According to LAK, trigonal TiTaCN (P31m) (in the unit cell of VTaCN) has a calculated band-gap energy of 0.00 eV.